Calculated properties

We ran SCAN on Cr2N4TiV [Pmm2] (at 4.5 GPa) and found that its spectral reflectance at 589 nm is 40.01 %, its n at 589 nm is 2.683, its imaginary part of the refractive index at 589 nm is 2.079, its n at 193 nm is 2.210 and its imaginary part of the refractive index at 193 nm is 1.716.
We ran DFT-HSE06 on tetragonal silicon disulfide [I-42d] (-1.6% biaxial strain in the (001) plane) and found that its theoretical direct gap Eg,dir is 4.260 eV.
We ran r2SCAN + SOC on holes in the valence band of GaInO3 [R-3] and found that its (PF/τ)_max (300 K) is 31 ×10¹⁰ W/(m K² s), its (PF/τ)_max (600 K) is 46 ×10¹⁰ W/(m K² s) and its (PF/τ)_max (900 K) is 50 ×10¹⁰ W/(m K² s).
When La3Mn2O14Sb3 [R-3m] is calculated with r2SCAN+U, the theoretical band gap is 1.6 eV.
When ThSi2-type barium digermanide is calculated with BEEF-vdW, the ΔHf is -0.5 eV per atom.
When GaNi5Se8 [F-43m] is calculated with DFT-HSE06, the theoretical bandgap Eg for a single spin orientation is 1.56 eV.
We ran r2SCAN+rVV10 with HSE06 band edges on orthorhombic Sr3P4(110)/tetragonal BaWO4(001) and found that its ΔEv (film relative to the substrate) is 4.38 eV and its ΔEc (film relative to the substrate) is -0.340 eV.
We ran r2SCAN+rVV10 on K2S5Th2 [Cmce] and found that its atomic volume is 26 Å3/atom.
When Sc2CuZn5 [Cmcm] is calculated with DFT-r2SCAN, the atomic volume is 16 Å3/atom.
We ran r2SCAN+rVV10 with HSE06 band edges on a vacant H site in C16H13ClO2S [P-1] (site 2i at 0.31 0.93 0.08) (remark: further charges may be stable) and found that its number of unpaired electrons in the 0 charge state is 1 and its number of unpaired electrons in the -1 charge state is 0.00.
We ran DFT-r2SCAN on Al2Mo2TaW3 [C2] (-1% biaxial strain in the (001) plane) and found that its atomic volume is 15 Å3/atom.
When GePdTb [Imm2] is calculated with DFT-r2SCAN, the calculated density is 9.59 g cm⁻³, the energy above the convex hull of competing phases is 6 meV/atom and the electronic DOS g(EF) is 0.37 per eV per atom.
When Au4Ga2Sc3 [C2/m] is calculated with DFT-r2SCAN, the atomic volume is 18 Å3/atom.
When a substitutional P impurity at the Si site in magnesium metasilicate ilmenite (in the growth that favours it most) is calculated with r2SCAN with HSE06 band edges, the formation energy with the Fermi level at midgap is 1.73 eV.
We ran DFT-r2SCAN on the Mössbauer signal from 119Sn nuclei in Al2Au5Sn2 [P-1] and found that its Sn IS vs. CaSnO3 or SnO2 is 2.35 mm/s, its Sn Mössbauer ΔEQ is 0.68 mm/s, its Vzz at the Sn nucleus is -7.42 ×10²¹ V/m² and its EFG asymmetry parameter η at the Sn site is 0.79.
We ran DFT-HSE06 on AlCoHfZn [F-43m] and found that its theoretical band gap is 0.0 eV.
When β1-AlCu3 [Fm-3m] (-0.75% uniaxial strain along [111]) is calculated with DFT-HSE06, the lowest zone-center optical phonon frequency (negative if imaginary) is 153.1 cm-1.
We ran r2SCAN + SOC on holes in the valence band of hexagonal lanthanum phosphate (remark: The holes are so heavy that they may hop rather than move in bands, which the calculation assumes) and found that its Seebeck coefficient S at T = 600 K and doping concentration 1e+18 cm⁻³ is 790 μV K⁻¹, its Seebeck coefficient S at T = 600 K and doping concentration 1e+19 cm⁻³ is 592 μV K⁻¹, its Seebeck coefficient S at T = 600 K and doping concentration 1e+20 cm⁻³ is 394 μV K⁻¹ and its Seebeck coefficient S at T = 600 K and doping concentration 1e+21 cm⁻³ is 199 μV K⁻¹.
We ran DFT-r2SCAN on GaH5Ra [P2_1] and found that its E_hull is 0.0 meV/atom, its cohesive energy of the solid is 2.59 eV per atom, its calculated density is 4.78 g cm⁻³ and its DFT+SOC formation energy is -0.307 eV per atom.
We ran DFT-HSE06 on B5N3PAs [Imm2] (at 8 GPa) and found that its theoretical band gap is 1.2 eV.
We ran r2SCAN + SOC on electron carriers in CoPSb [P2_1/c] (remark: The undoped crystal's own electrons and holes change the coefficient by 10 μV/K or more up to 10¹⁸ per cm³ at 300 K, up to 10²⁰ at 600 K and up to 10²⁰ at 900 K, and the second set's often at heavier doping and lower temperature too. Those values, of which some even have their sign reversed, hang on the gap, and on giving electrons and holes the same relaxation time. r2SCAN usually makes a gap too narrow. HSE06 gives these bands a gap of 0.28 eV) and found that its peak τ-scaled power factor σS²/τ at 300 K under the constraint abs(S) ≥ 100 μV K⁻¹ is 24 ×10¹⁰ W/(m K² s).
We ran DFT-r2SCAN on NpO8Pr2Rh [P-1] (remark: 4f levels left out) and found that its E_hull is 4 meV/atom, its calculated density is 7.06 g cm⁻³ and its total magnetization excluding 4f moments is 0.00 μB per formula unit.
When Co4FePt [P6/mmm] (+4.5% shear strain between [0001] and [11-20]) is calculated with DFT-r2SCAN, the spin polarisation in the vicinity of the Fermi level is -65.28 %, the maximum atom-resolved spin moment is 3.075 μ_B, the total energy per atom referenced to zero strain is 0.579 meV/atom and the stress in shear is -0.014 GPa.
When IrMg2O6Rh [R3] (at 300 K) is calculated with DFT-r2SCAN, the κL ∥ a (within one 100 nm grain) is 6.2 W m⁻¹ K⁻¹, the intragrain lattice thermal conductivity along b for a grain size of 100 nm is 6.2 W m⁻¹ K⁻¹ and the lattice contribution to the thermal conductivity along c within one grain of size 100 nm is 7.2 W m⁻¹ K⁻¹.
We ran DFT-r2SCAN on BaCu3F12Li4 [Im-3] and found that its bulk modulus is 70 GPa.
When Ca2CrNbO6 [Fm-3m] is calculated with r2SCAN+U, the net magnetization is 0.0 μ_B/atom.
We ran r2SCAN+rVV10 shifted to the HSE06 gap on CsCuLa2S3Te [Cmcm] and found that its refractive index na at 589 nm is 2.64, its refractive index n along [010] at λ = 589 nm is 2.49 and its index of refraction for c-polarized light (589 nm) is 2.60.
When PbCdF4 [P4/mmm] (at 10 GPa) is calculated with DFT-HSE06, the theoretical direct gap Eg,dir is 5.320 eV and the directional harmonic mean hole mass ⟨1/mh*⟩⁻¹ is 2.141 m₀.
We ran DFT-HSE06 on interstitial Mo in 2H-molybdenum ditelluride and found that its ZPL position for hole capture by a center of charge 0 is 0.77 eV, its structural relaxation energy after a defect of charge 0 captures a hole is 0.05 eV, its luminescence peak if a centre of charge 0 captures a hole radiatively is 0.72 eV and its emission FWHM at 300 K for hole capture in charge state 0 is 0.12 eV.
When a substitutional Sn impurity at the P site in F2MgMn2O8P2 [P-1] (1 in 4) is calculated with DFT-HSE06, the lattice constant a is 5.123 angstrom, the length of lattice vector b is 5.581 angstrom, the lattice constant c is 7.077 angstrom, the ⟨d⟩ from the doped site to its 4 NNs is 1.952 angstrom and the relative variation of the volume per atom is 1.839 %.
We ran r2SCAN+rVV10 on CuZn(110)/N-terminated TaN(11−21) (ε-TaN type) and found that its reversible work per unit area to separate the interface into two free surfaces is 2.10 J/m2, its effective work of adhesion min(W_sep, 2γ_metal) is 2.10 J/m2, its contact angle (CA) is 72.6 degrees and its film–substrate separation is 1.27 angstrom.
When CuN6O12PbTl2 [Fmmm] is calculated with DFT-r2SCAN, the average frequency weighted by the Tl partial VDOS is 32 cm-1, the average frequency weighted by the Pb partial VDOS is 71 cm-1, the average frequency weighted by the Cu partial VDOS is 167 cm-1, the average frequency weighted by the N partial VDOS is 708 cm-1 and the average frequency weighted by the O partial VDOS is 415 cm-1.